Computed values

AM05 run on CaAlSiN3 (Cc) finished: unit cell volume (24 atoms) = 280.8 Å³, volume per atom = 11.70 Å³
r2SCAN+rVV10 run on BiCrBPTe6 (P1) finished: cell volume = 580.2 Å³, number of atoms in the cell = 20, volume per atom = 29.01 Å³
hybrid DFT (HSE06) run on Li6VSbO8 (P2) finished: volume of the unit cell = 143.4 Å³, number of formula units Z = 1
optPBE-vdW run on TiMo3S5Se3 (P3m1) finished: unit-cell volume = 239.1 Å³, number of formula units Z = 1, volume per atom = 19.92 Å³
DFT (r2SCAN) run on HgZn17PdTe18 (No. 31) finished: volume of the conventional unit cell (Z = 2) = 2103 Å³
DFT (r2SCAN) run on AcAgSe2 (No. 14) finished: unit cell volume (16 atoms) = 435.2 Å³
optB86b-vdW run on Heusler Rh2MnSn (Fm-3m) finished: unit cell volume = 242.4 Å³, number of atoms in the cell = 16
DFT (r2SCAN) run on Fe3InSn2 (No. 65) (remark: not the ground state) finished: unit cell volume (Z = 2) = 217.8 Å³, volume per atom = 18.15 Å³
vdW-DF3-opt2 run on Sc2CoP (Amm2) finished: volume of the conventional unit cell (8 atoms) = 129.1 Å³
DFT (r2SCAN) run on Ca35PdN12Te18 (No. 1) finished: unit-cell volume = 1632 Å³, number of atoms in the cell = 66
DFT (r2SCAN) run on Sc2O2Se (No. 194) finished: unit cell volume (Z = 2) = 143.1 Å³
r2SCAN+rVV10 run on Lu2CI2 (No. 164) finished: cell volume = 126.1 Å³, number of atoms in the cell = 5